Within r2SCAN, SrAlSi2 (space group P-3m1) is found to have a conventional cell volume of 183.3 Å³, a number of atoms in the cell of 8 and a volume per atom of 22.91 Å³.
MgZr3Ir4 (space group R-3m) was studied in r2SCAN, where its conventional cell volume (hexagonal axes) equals 415.9 Å³, its number of formula units Z equals 3 and its volume per atom equals 17.33 Å³.
Cs2RbInF6 (space group R-3) was studied in PBEsol, where its conventional cell volume (hexagonal axes, 30 atoms) equals 627.4 Å³.
Within PBEsol, MgNi2Sb (space group Fm-3m) is found to have a conventional cell volume of 226.2 Å³, a number of formula units Z of 4 and a volume per atom of 14.14 Å³.
Within r2SCAN, Ba3Al2TiO4(BO3)2F2 (space group Amm2) is found to have a conventional cell volume (40 atoms) of 491.6 Å³ and a volume per atom of 12.29 Å³.
TaW8 (space group I4/mmm) was studied in r2SCAN, where its conventional cell volume (18 atoms) equals 290.8 Å³ and its volume per atom equals 16.15 Å³.
Within r2SCAN, Ni2Pd13 (space group P-1) is found to have a conventional cell volume (Z = 1) of 217.9 Å³ and a volume per atom of 14.53 Å³.
Within HSE06, TiV2Ga3 (space group Cmmm) is found to have a conventional cell volume (12 atoms) of 171.4 Å³ and a volume per atom of 14.28 Å³.
K2Li2TiSe4 (space group C222) was studied in HSE06, where its conventional cell volume equals 494.9 Å³, its number of formula units Z equals 2 and its volume per atom equals 27.50 Å³.
Within RPBE, Ni2NbSn (space group Fm-3m) is found to have a conventional cell volume (16 atoms) of 243.7 Å³ and a volume per atom of 15.23 Å³.
Within r2SCAN+rVV10, TiMoTaSe6 (space group P3m1) is found to have a conventional cell volume (9 atoms) of 193.1 Å³.
Zr2B (space group P-3m1) was studied in PBEsol, where its conventional cell volume (Z = 2) equals 98.64 Å³ and its volume per atom equals 16.44 Å³.